rhombohedral RaSrSeTe in R3m was studied in PBEsol, where its E_f equals -1.81 eV/atom. Within r2SCAN+SOC, triclinic intermetallic TaTiMo10 in P-1 is found to have an E_f of -0.11 eV/atom. Within r2SCAN+rVV10, cubic cesium mercury bromide (CsHgBr3) in Pm-3m is found to have an E_f of -1.17 eV/atom. Within r²SCAN, orthorhombic intermetallic CaLa3Au2 in Pmc21 is found to have an E_f of -0.62 eV/atom.